* CeNa2Sb2S6 (space group C2/m), cerium vacancy, in the growth that favours it most: r2SCAN+rVV10 with HSE06 band edges defect formation energy ΔH_D,q (q = +2, E_F = E_V) 0.60 eV, defect formation energy ΔH_D,q (q = +1, E_F = E_V) 0.89 eV, defect formation energy ΔH_D,q (q = 0, E_F = E_V) 1.26 eV, defect formation energy ΔH_D,q (q = -4, E_F = E_V) 3.56 eV
* Sn2TeSe6 (space group C2/m), selenium self-interstitial, in the growth that favours it most: r2SCAN+rVV10 with HSE06 band edges (remark: further charges may be stable) defect formation energy ΔH_D,q (q = +2, E_F = E_V) 0.68 eV, defect formation energy ΔH_D,q (q = +1, E_F = E_V) 1.14 eV, defect formation energy ΔH_D,q (q = 0, E_F = E_V) 1.27 eV, defect formation energy ΔH_D,q (q = -1, E_F = E_V) 2.18 eV
* Ca4SrP8 (space group C2/m), substitutional carbon on the phosphorus site, site 4i at 0.45 0 0.34, in the growth that favours it most: r2SCAN with HSE06 band edges defect formation energy ΔH_D,q (q = +3, E_F = E_V) 2.39 eV, defect formation energy ΔH_D,q (q = +2, E_F = E_V) 2.48 eV, defect formation energy ΔH_D,q (q = +1, E_F = E_V) 2.63 eV, defect formation energy ΔH_D,q (q = 0, E_F = E_V) 3.23 eV, defect formation energy ΔH_D,q (q = -1, E_F = E_V) 3.94 eV
* AlK3P2 (space group P-1), substitutional nickel on the aluminum site, site 2i at 0.35 0.22 0.57, in the growth that favours it most: r2SCAN+rVV10 with HSE06 band edges (remark: further charges may be stable) defect formation energy ΔH_D,q (q = +1, E_F = E_V) 1.24 eV, defect formation energy ΔH_D,q (q = 0, E_F = E_V) 1.18 eV, defect formation energy ΔH_D,q (q = -1, E_F = E_V) 1.67 eV, defect formation energy ΔH_D,q (q = -2, E_F = E_V) 3.17 eV, defect formation energy ΔH_D,q (q = -3, E_F = E_V) 5.12 eV
* Cu6BaGe2S8 (space group Pbcm), substitutional antimony on the germanium site, site 4c at 0.01 0.25 0, in the growth that favours it most: r2SCAN with HSE06 band edges defect formation energy ΔH_D,q (q = +1, E_F = E_V) 0.10 eV, defect formation energy ΔH_D,q (q = 0, E_F = E_V) 1.13 eV, defect formation energy ΔH_D,q (q = -1, E_F = E_V) 2.23 eV
* chalcopyrite SnMgSb2, interstitial hydrogen, in the growth that favours it most: r2SCAN+rVV10 with HSE06 band edges (remark: further charges may be stable) defect formation energy ΔH_D,q (q = +1, E_F = E_V) 1.08 eV, defect formation energy ΔH_D,q (q = -1, E_F = E_V) 2.35 eV
* Cu10Te4S13 (space group Cm), copper vacancy, site 2a at 0 0 0, in the growth that favours it most: r2SCAN with HSE06 band edges (remark: further charges may be stable) defect formation energy ΔH_D,q (q = -1, E_F = E_V) 0.81 eV
* HfCu2Te3 (space group C2/m), antisite hafnium on the copper sublattice, site 4i at 0.05 0 0.15, in the growth that favours it most: r2SCAN with HSE06 band edges (remark: further charges may be stable) defect formation energy ΔH_D,q (q = +3, E_F = E_V) 2.51 eV, defect formation energy ΔH_D,q (q = +2, E_F = E_V) 2.32 eV, defect formation energy ΔH_D,q (q = +1, E_F = E_V) 2.33 eV
* tetragonal BaO2 (space group I4/mmm), F on O's site, in equilibrium with the phases into which the crystal would decompose: r2SCAN with HSE06 band edges (remark: further charges may be stable) defect formation energy ΔH_D,q (q = 0, E_F = E_V) 1.55 eV, defect formation energy ΔH_D,q (q = -1, E_F = E_V) 2.98 eV
* Sn7Ti3O20 (space group Cmmm), interstitial hydrogen, in the growth that favours it most: r2SCAN with HSE06 band edges (remark: further charges may be stable) defect formation energy ΔH_D,q (q = +1, E_F = E_V) -2.04 eV, defect formation energy ΔH_D,q (q = 0, E_F = E_V) 1.15 eV
* stibnite Sb2S3 (space group Pnma), interstitial S, in the growth that favours it most: r2SCAN+rVV10 with HSE06 band edges (remark: further charges may be stable) defect formation energy ΔH_D,q (q = +4, E_F = E_V) -1.22 eV, defect formation energy ΔH_D,q (q = +3, E_F = E_V) -0.58 eV, defect formation energy ΔH_D,q (q = +2, E_F = E_V) 0.04 eV, defect formation energy ΔH_D,q (q = +1, E_F = E_V) 0.87 eV, defect formation energy ΔH_D,q (q = 0, E_F = E_V) 0.98 eV, defect formation energy ΔH_D,q (q = -2, E_F = E_V) 3.37 eV
* PdCa2O4 (space group Pbam), substitutional carbon on the oxygen site, site 4g at 0.21 0.05 0, in equilibrium with the phases into which the crystal would decompose: r2SCAN with HSE06 band edges (remark: further charges may be stable) defect formation energy ΔH_D,q (q = 0, E_F = E_V) 7.18 eV